First-principles data

We ran DFT-PBE on Rb2HfI3Cl3 (Fmm2) and found that its cell volume is 1434 Å³, its number of atoms in the cell is 36 and its volume per atom is 39.82 Å³.

When BaTeO2(SO4) (P1) is calculated with DFT-r2SCAN, the cell volume (36 atoms) is 575.3 Å³.